First-principles data

Calculations on tetragonal CrCo4Ni in P4/mmm with DFT (r2SCAN) yield a field gradient Vzz (Cr) of 0.23 ×10²¹ V/m², a field gradient's asymmetry (Cr) of 0.00, a quadrupole coupling size (Cr) of 0.844 MHz, a highest NQR line (Cr) of 0.422 MHz, a field gradient Vzz (Ni) of -0.53 ×10²¹ V/m² and a field gradient's asymmetry (Ni) of 0.00.
With DFT (r2SCAN), we obtain for orthorhombic YPt2Cu3 in Imm2 a field gradient Vzz (Y) of 2.33 ×10²¹ V/m² and a field gradient's asymmetry (Y) of 0.91.
Calculations on monoclinic La3RhAl in C2/m with DFT (r2SCAN) yield a field gradient Vzz (Rh) of -15.1 ×10²¹ V/m², a field gradient's asymmetry (Rh) of 0.07, a field gradient Vzz (Al) of -0.86 ×10²¹ V/m², a field gradient's asymmetry (Al) of 0.71, a quadrupole coupling size (Al) of 3.04 MHz and a highest NQR line (Al) of 0.844 MHz.
With DFT (r2SCAN), we obtain for tetragonal LaMg2AuGe in I4mm a field gradient Vzz (La) of 9.91 ×10²¹ V/m², a field gradient's asymmetry (La) of 0.00, a quadrupole coupling size (La) of 49.4 MHz, a highest NQR line (La) of 10.6 MHz, a field gradient Vzz (Mg) of 0.97 ×10²¹ V/m² and a field gradient's asymmetry (Mg) of 0.32.
Calculations on rhombohedral La6Mg2FeCo in R3m with DFT (r2SCAN) yield a field gradient Vzz (Fe) of -1.53 ×10²¹ V/m², a field gradient's asymmetry (Fe) of 0.01, a field gradient Vzz (Co) of 0.27 ×10²¹ V/m², a field gradient's asymmetry (Co) of 0.06, a quadrupole coupling size (Co) of 2.70 MHz and a highest NQR line (Co) of 0.577 MHz.
With DFT (r2SCAN), we obtain for tetragonal Al2TeS4 in I4/m a field gradient Vzz (Al) of -1.23 ×10²¹ V/m², a field gradient's asymmetry (Al) of 0.00, a quadrupole coupling size (Al) of 4.35 MHz, a highest NQR line (Al) of 1.31 MHz, a field gradient Vzz (Te) of -147 ×10²¹ V/m² and a field gradient's asymmetry (Te) of 0.00.
With DFT (r2SCAN), we obtain for hexagonal Mg2Pd3Sn3 in P6_3/mcm a field gradient Vzz (Mg) of -0.21 ×10²¹ V/m², a field gradient's asymmetry (Mg) of 0.00, a quadrupole coupling size (Mg) of 0.996 MHz, a highest NQR line (Mg) of 0.299 MHz, a field gradient Vzz (Pd) of 3.32 ×10²¹ V/m² and a field gradient's asymmetry (Pd) of 0.01.
Calculations on monoclinic Cs2NiP2S6 in P2_1/c with r2SCAN+rVV10 yield a field gradient Vzz (Cs) of 4.68 ×10²¹ V/m², a field gradient's asymmetry (Cs) of 0.73, a quadrupole coupling size (Cs) of 0.388 MHz, a highest NQR line (Cs) of 0.079 MHz, a field gradient Vzz (Ni) of 3.22 ×10²¹ V/m² and a field gradient's asymmetry (Ni) of 0.37.
With DFT (r2SCAN), we obtain for tetragonal Ca2PtZn7 in P-4m2 a field gradient Vzz (Ca) of 0.59 ×10²¹ V/m², a field gradient's asymmetry (Ca) of 0.01, a quadrupole coupling size (Ca) of 0.587 MHz and a highest NQR line (Ca) of 0.126 MHz.
With DFT (r2SCAN), we obtain for LaB2C in R-3m a field gradient Vzz (B) of 1.29 ×10²¹ V/m², a field gradient's asymmetry (B) of 0.96, a quadrupole coupling size (B) of 1.27 MHz, a highest NQR line (B) of 0.725 MHz, a field gradient Vzz (C) of 2.98 ×10²¹ V/m² and a field gradient's asymmetry (C) of 0.90.
Calculations on tetragonal YGa2Al2 in I4/mmm with DFT (r2SCAN) yield a field gradient Vzz (Al) of -0.78 ×10²¹ V/m², a field gradient's asymmetry (Al) of 0.00, a quadrupole coupling size (Al) of 2.77 MHz and a highest NQR line (Al) of 0.831 MHz.
Calculations on monoclinic Ag4Au3Ga2 in C2/m with DFT (r2SCAN) yield a field gradient Vzz (Ga) of 1.45 ×10²¹ V/m², a field gradient's asymmetry (Ga) of 0.32, a quadrupole coupling size (Ga) of 6.01 MHz and a highest NQR line (Ga) of 3.06 MHz.